DFT results

1. MgLuCu3Ag (R3m): PET-OMAD-S (machine-learned potential) unit cell volume (hexagonal axes, 18 atoms) 285.0 Å³, volume per atom 15.83 Å³
2. NaTiAsCl (R3m): LDA unit cell volume (hexagonal axes) 226.0 Å³, number of atoms in the cell 12
3. MnNi5 (Amm2): MACE-MPA-0 (machine-learned potential) unit-cell volume (12 atoms) 134.4 Å³
4. Pt2Sc2O7 (Fd-3m): r²SCAN unit-cell volume (88 atoms) 958.3 Å³
5. Pt3Al2 (P63/mmc): MEAM (force field) unit-cell volume (Z = 4) 327.2 Å³
6. WCu5 (P-62m): r²SCAN conventional cell volume 73.47 Å³, number of atoms in the cell 6
7. Ti3BiH (Pm-3m): r²SCAN cell volume V (Z = 1) 74.80 Å³
8. Na2ThSb2 (P-3m1): PBEsol unit cell volume (Z = 1) 154.4 Å³
9. YLu2F3Br6 (C2/m): rVV10 cell volume V (Z = 2) 664.4 Å³
10. BeMg4Te5 (I-4): PET-MAD-S 1.6 (machine-learned potential) unit cell volume (Z = 2) 624.8 Å³
11. CoGe (C2/m): r²SCAN unit cell volume (8 atoms) 97.60 Å³, volume per atom 12.20 Å³
12. GdNi5 (P6/mmm): PBEsol unit cell volume 78.64 Å³, number of atoms in the cell 6